| Formula | Symmetry | Functional | Remark | Result |
|---|---|---|---|---|
| orthorhombic KH3Se2O6 | Pbcn, no. 60 | DFT-PBE | - | unit-cell volume 714.7 Å³; number of formula units Z 4 |
| rhombohedral Sc2SiS | R-3m, no. 166 | r2SCAN+SOC | - | unit-cell volume (hexagonal axes) 230.5 Å³; number of formula units Z 3; volume per atom 19.20 Å³ |
| CsMgScTeSe2 | Cmcm | r2SCAN+rVV10 | - | unit-cell volume (Z = 4) 761.3 Å³ |
| monoclinic Ba4ZnHgO6 | Cc, no. 9 | hybrid DFT (HSE06) | - | unit-cell volume 889.3 Å³; number of atoms in the cell 48 |
| PuCoAl | P-62m | DFT (r2SCAN) | - | unit-cell volume 157.3 Å³; number of atoms in the cell 9 |
| monoclinic Sr3Pt3Si | C2/m, no. 12 | DFT (r2SCAN) | - | unit-cell volume (Z = 4) 702.2 Å³ |
| YMoO3 | Pnma | DFT-PBEsol | not the ground state; doubtful | unit-cell volume 230.4 Å³; number of formula units Z 4 |
| Sr2MgIrO6 | I4/m | r2SCAN+rVV10 | - | unit-cell volume (Z = 2) 242.8 Å³ |
| FeTeSe | P2/m | SCAN+rVV10 | - | unit-cell volume (Z = 2) 111.6 Å³ |
| monoclinic In2Sn2O5 | P21/c, no. 14 | r2SCAN+rVV10 | - | unit-cell volume 1087 Å³; number of formula units Z 8 |
| rhombohedral EuZnSe2 | R-3m, no. 166 | MACE-MPA-0 (machine-learned potential) | - | unit-cell volume (hexagonal axes) 288.4 Å³; number of formula units Z 3 |
| tetragonal Tl2ZnGeS4 | I-42m, no. 121 | SCAN+rVV10 | - | unit-cell volume 373.0 Å³; number of formula units Z 2 |
| tetragonal Ga5As3Sb2 | I-4m2, no. 119 | PET-OMAD-S+D3(BJ) (machine-learned potential) | - | unit-cell volume 482.1 Å³; number of formula units Z 2 |
| cubic SrTaO3 | - | MACE-MPA-0 (machine-learned potential) | - | unit-cell volume (Z = 1) 66.98 Å³ |
| orthorhombic TiCu3 | Pmmn, no. 59 | EAM (force field) | - | unit-cell volume 106.2 Å³; number of atoms in the cell 8 |
| monoclinic NaLa2TaO6 | P21/c, no. 14 | HSE12s+SOC | - | unit-cell volume (Z = 2) 275.6 Å³ |
| Nb2TiSnS4Se4 | C2/m | rVV10 | - | unit-cell volume (24 atoms) 532.7 Å³ |
| monoclinic Sr2YTaO6 | P21/c, no. 14 | r2SCAN+rVV10 | - | unit-cell volume (20 atoms) 279.4 Å³ |
| orthorhombic Sr2AuZn3 | Imm2, no. 44 | DFT (r2SCAN) | - | unit-cell volume 300.2 Å³; number of formula units Z 2 |
| CdSe | Fm-3m | HSEsol | - | unit-cell volume (8 atoms) 177.2 Å³ |
| rhombohedral Li2RuBr6 | R-3, no. 148 | r2SCAN+rVV10 | - | unit-cell volume (hexagonal axes, Z = 3) 660.6 Å³ |
| body-centered cubic Nb | - | DFT (r2SCAN) | - | unit-cell volume 35.95 Å³; number of atoms in the cell 2 |
| tetragonal Ti2SiAsTe2 | P-4m2, no. 115 | DFT (LDA) | - | unit-cell volume (6 atoms) 117.8 Å³ |
| monoclinic BaPbLaFeO6 | Pc, no. 7 | r2SCAN+U | - | unit-cell volume (20 atoms) 279.0 Å³ |
| anti-ReO3 Cu3N | - | MACE-MPA-0 (machine-learned potential) | - | unit-cell volume 55.56 Å³; number of atoms in the cell 4 |
| cubic LiCa4B3N6 | Im-3m, no. 229 | hybrid DFT (HSE06) | - | unit-cell volume 356.7 Å³; number of formula units Z 2; volume per atom 12.74 Å³ |
| tetragonal Ti3Mn4Ru2Ge3 | I4/mmm, no. 139 | DFT (r2SCAN) | - | unit-cell volume 332.9 Å³; number of formula units Z 2 |
| NbAgSi2 | P4/nmm | OFR2 | - | unit-cell volume 123.0 Å³; number of atoms in the cell 8 |
| tetragonal ScPd2Ga | P4/mmm, no. 123 | DFT (r2SCAN) | - | unit-cell volume 64.67 Å³; number of formula units Z 1; volume per atom 16.17 Å³ |
| orthorhombic Hg3ZnS2Se2 | Pmm2, no. 25 | DFT-PBEsol | - | unit-cell volume (8 atoms) 203.5 Å³ |
| SnPt4S3Se7 | P3m1 | r2SCAN+rVV10 | - | unit-cell volume (Z = 1) 319.9 Å³ |
| monoclinic In3GaP2Sb2 | C2/m, no. 12 | hybrid DFT (HSE06) | - | unit-cell volume (16 atoms) 371.8 Å³ |